According to r²SCAN, orthorhombic Hf2N2S (Immm) (temperature: 300 K) has a median group velocity of heat-carrying phonons along the direction of highest thermal conductivity of 2.3 km s⁻¹ and a median lifetime of heat-carrying phonons along the direction of highest thermal conductivity of 21 ps.
At the r²SCAN+U+rVV10 level, Tl2CrUCl8 (P-1) shows a magnetisation μ_0M of 0.20 T.